Calculations on La2Rh3Pt in R-3m with r2SCAN yield an elastic modulus c11 of 222 GPa, an elastic modulus c12 of 113 GPa, an elastic modulus c13 of 109 GPa, an elastic modulus c33 of 239 GPa, an elastic modulus c44 of 44.2 GPa and an elastic modulus c14 of 15.7 GPa.

Calculations on Zn₃MgNa₂K₂P₄ in Fmm2, orthorhombic (+2% [100] uniaxial strain) with PBEsol+U yield a calculated E_g of 1.06 eV.

With r2SCAN+rVV10, we obtain for C₁₄H₁₂F₂N₄S₂ in P1̄, triclinic an energy separation between the two highest valence bands of 0.00 eV.

Calculations on SbAsSe₄ in C2, monoclinic with r2SCAN+rVV10 yield a calculated E_g of 0.91 eV.

Calculations on a Sn-on-Bi substitution in sillenite bismuth silicon oxide with r2SCAN with HSE06 band edges yield an E_ZPL (electron capture, initial charge 0) of 1.89 eV, a relaxation energy for electron capture in charge state 0 of 1.17 eV, an average phonon energy for electron capture in charge state 0 of 43 meV, a Huang–Rhys factor S (lower bound, electron capture, q = 0) of 27.3, a classical electron capture barrier ΔE_b (initial charge 0) of 0.11 eV and a PL peak position for radiative electron capture by the 0 charge state of 0.72 eV.

Calculations on FeCo3Pd in P21/m with PBEsol (remark: without LO-TO splitting) yield a top zone-centre optical mode of 269 cm⁻¹.

With r2SCAN, we obtain for Zr4Ti3 in P63/m a shear modulus of 19 GPa and a Young's modulus E of 53 GPa.

Calculations on Sn₄Ge₂SeTe₅ in P3m1, trigonal with r2SCAN yield a G_Hill of 19.71 GPa, a Hill-averaged Young's modulus of 48.61 GPa, a C11 of 78.11 GPa, a C12 of 18.54 GPa and a C13 of 19.20 GPa.

With r2SCAN, we obtain for Ir₉Rh₂Fe in P4/mmm, tetragonal a density of states at the Fermi level of 0.88 per eV per atom.

Calculations on AuCs₂Br in P4/mmm, tetragonal with r2SCAN+rVV10 yield an effective hole mass parallel to the ab plane of 0.60 m₀ and a hole eff. mass (c direction) of 0.80 m₀.

With r2SCAN, we obtain for Li6CeU2N6 in P-3 a plasma frequency ω_p of 1.29 eV, a Fermi velocity v_F (rms) of 1.45 ×10⁵ m/s, a ρ·λ of 46.7 ×10⁻¹⁶ Ω m², a smallest intraband plasma frequency of 0.61 eV, a largest intraband plasma frequency of 1.53 eV and a product of bulk resistivity and mean free path (ρ_0λ) along the optimal axis of 33.2 ×10⁻¹⁶ Ω m².

With r2SCAN, we obtain for PdSi on top of Si(100), with Ir segregation an interface energy per unit area of 0.67 J/m².

Calculations on CsH2PO4 in P21/m with r2SCANh yield a shear modulus (isotropic average) of 10.8 GPa, an aggregate Young's modulus of 28.1 GPa, an effective isotropic Poisson ratio of 0.306, a C11 of 83.2 GPa, a C12 of 12.7 GPa and a C13 of 9.9 GPa.

With r2SCAN+rVV10, we obtain for Mo2GeSi3 in Amm2 a formation enthalpy of -0.38 eV atom⁻¹.

With r2SCAN, we obtain for RhRu₅Ta₄ in C2/m, monoclinic an elastic modulus c44 of 124 GPa, an elastic modulus c55 of 117 GPa, an elastic modulus c66 of 143 GPa, an elastic modulus c15 of 18.0 GPa, an elastic modulus c25 of 3.6 GPa and an elastic modulus c35 of -14.8 GPa.

With rev-vdW-DF2, we obtain for 3R-NbS2 in R3m a mass density of 4.51 g cm⁻³ and a ΔE vs. competing phases of 6 meV per atom. When it is measured, the density is 4.4 g/cm³ (rhombohedral, 298 K).